Within r2SCAN+rVV10, BaAu2SnSe3S [P1] is found to have an energy spacing of the two uppermost valence bands of 1.22 eV.
Within r2SCAN+rVV10, C22H24O8 [P-1] is found to have an energy spacing of the two uppermost valence bands of 0.08 eV.
AcPSe [I4mm] was studied in r2SCAN+rVV10, where its energy spacing of the two uppermost valence bands equals 1.08 eV.
Na6Ge2S7 [C2/c] was studied in r2SCAN, where its energy spacing of the two uppermost valence bands equals 0.00 eV.